Simulation summary

| crystal | space group | theory | result |
|---|---|---|---|
| Mn3SnN | Cmcm | SevenNet-l3i5 (machine-learned potential) | unit cell volume (Z = 4) 246.8 Å³ |
| TlRb2PO4 | Imm2 | r2SCAN | unit cell volume (Z = 2) 302.8 Å³ |